{"formula": "B2Fe5GaNb2", "sg": "No. 127", "xc": "r2SCAN meta-GGA", "volume of the unit cell [Å³]": 224.2, "number of formula units Z": 2, "volume per atom [Å³]": 11.21}
{"formula": "HgTe2Zn", "sg": "No. 156", "xc": "DFT-LDA", "volume of the unit cell [Å³]": 119.2, "number of formula units Z": 1}
{"formula": "HgSnAs2", "sg": "I-42d", "xc": "DFT (PBEsol)", "volume of the unit cell (Z = 4) [Å³]": 450.0}
{"formula": "AsCdTb", "sg": "No. 187", "xc": "MACE-MPA-0 (machine-learned potential)", "volume of the unit cell (Z = 1) [Å³]": 69.66, "volume per atom [Å³]": 23.22}